Calculated properties

La3Ir0.375Nb0.625O7 (space group Cmcm), chemically disordered alloy | DFT (r2SCAN) | mean sizes of spin moments in atomic spheres (Ir): 0.80 μB
(Bi0.625Cr0.375)2S3 (space group P1), chemically disordered alloy | r²SCAN+rVV10 (remark: The cell didn't keep the structure that is given, since its atoms moved up to 1.3 Å from their sites, so its values are those of a distorted form) | mean sizes of spin moments in atomic spheres (Cr): 2.78 μB